Calculated properties

DFT (r2SCAN) run on CdCa₄O₅ (space group #12) finished: electron effective mass m* = 0.47 m_e
r2SCAN+rVV10 run on TiSrBaS₄ (space group #11) finished: electron effective mass m* = 1.50 m_e
DFT (r2SCAN) run on IrRuInBa₃O₉ (space group #186) finished: electron effective mass m* = 27.00 m_e
DFT (LDA) run on Al₇As₅Sb₂ (space group #119) finished: electron effective mass m* = 0.16 m_e
mTASK run on ThOF2 (space group Pmmn) (remark: doubtful) finished: electron effective mass m* = 3.86 m_e
r2SCAN-L run on C6H16I2N2Pd (space group C2/c), at 4 GPa finished: electron effective mass m* = 1.08 m_e
r2SCAN+rVV10 run on MgCaTl₂Br₆ (space group #148) finished: electron effective mass m* = 0.70 m_e
r2SCAN+U run on FeLuSr₂O₆ (space group #225) finished: electron effective mass m* = 1.60 m_e
r2SCAN, without spin-orbit coupling, over all directions run on ScAgCs₂Br₆ (space group #225) finished: electron effective mass m* = 5.95 m_e
DFT (PBEsol) run on ordered MgSn₀.₅Ge₀.₅As₂ (space group #82) finished: electron effective mass m* = 0.06 m_e
DFT (PBEsol) run on LiBa₂O₂F (space group #166) finished: electron effective mass m* = 0.53 m_e
PBEsol+D3 run on BiNa₂Cs (space group #225) (remark: doubtful: the gap is so narrow that the bands may be inverted) finished: electron effective mass m* = 0.03 m_e
MS0 run on SiO2 (space group P21), +1.5% shear strain between [100] and [010] finished: electron effective mass m* = 0.56 m_e [experiment: SiO2 (amorphous): electron mass = 0.5 m_e (film, tunnelling effective mass, thermally grown thin oxide, Fowler-Nordheim tunnelling)]
DFT (r2SCAN) run on AgCaPO₄ (space group #63) finished: electron effective mass m* = 0.44 m_e
r2SCAN+rVV10 run on Sn6SiO8 (space group F-43m) finished: electron effective mass m* = 0.47 m_e
DFT (r2SCAN) run on Cs2Sr2NpO6 (space group C2/m) finished: electron effective mass m* = 20.00 m_e
WC run on SiN₃Cl (space group #11) finished: electron effective mass m* = 1.55 m_e
DFT (r2SCAN) run on Na2SiSe3 (space group Cmc21), +0.5% biaxial strain in the (001) plane (remark: doubtful) finished: electron effective mass m* = 0.34 m_e
DFT (r2SCAN) run on LiIn2PS2 (space group I-4m2) finished: electron effective mass m* = 0.18 m_e
r2SCAN+rVV10 run on Au₂MgF₈ (space group #12) finished: electron effective mass m* = 1.30 m_e
r2SCAN+rVV10 run on C₁₈H₃₂O₂₂Y₂ (space group #2) finished: electron effective mass m* = 6.90 m_e
DFT (LDA) run on AgGaP2Se4S2 (space group C2) finished: electron effective mass m* = 0.19 m_e
DFT (r2SCAN) run on ZnSbInS₄ (space group #74) finished: electron effective mass m* = 0.25 m_e
DFT (r2SCAN) run on PtK₃H₅ (space group #127) finished: electron effective mass m* = 1.20 m_e